Compound, Symmetry, Method, Result
triclinic LaNi3RuB4, "P-1, triclinic", DFT (PBE), unit-cell volume (18 atoms) 208.6 Å³
BiSb3Se3Te3, Cm, PBE+D3(BJ), unit-cell volume 582.1 Å³; number of formula units Z 2
monoclinic CuFe2F8, "C2/m, monoclinic", r2SCAN+U, unit-cell volume (Z = 2) 284.7 Å³; volume per atom 12.94 Å³
monoclinic GdBi3O6, "Cm, monoclinic", r2SCAN+rVV10, unit-cell volume 1350 Å³; number of formula units Z 8
tetragonal Zr5TaGe4, "P4/m, tetragonal", DFT (PBEsol), unit-cell volume 184.0 Å³; number of formula units Z 1
rhombohedral PtAgIr3, "R3m, rhombohedral", DFT-LDA, unit-cell volume (hexagonal axes) 217.6 Å³; number of formula units Z 3
hexagonal Ti2InB2, "P-6m2, hexagonal", DFT (r2SCAN), unit-cell volume (5 atoms) 64.85 Å³; volume per atom 12.97 Å³
hexagonal MoV2B6, "P6/mmm, hexagonal", PET-OMAD-S (machine-learned potential), unit-cell volume 71.78 Å³; number of formula units Z 1
hexagonal Sc2In, "P6_3/mmc, hexagonal", DFT (PBE), unit-cell volume 139.1 Å³; number of formula units Z 2; volume per atom 23.19 Å³
rhombohedral CdZn4S3Se2, "R3m, rhombohedral", DFT (r2SCAN), unit-cell volume (hexagonal axes) 656.2 Å³; number of formula units Z 3
orthorhombic Fe2CoNi5, "Pmmm, orthorhombic", SevenNet-0 (machine-learned potential), unit-cell volume (8 atoms) 88.44 Å³; volume per atom 11.05 Å³
tetragonal CaYPt2Sb2, "P-4m2, tetragonal", DFT (r2SCAN), unit-cell volume (Z = 1) 144.2 Å³; volume per atom 24.04 Å³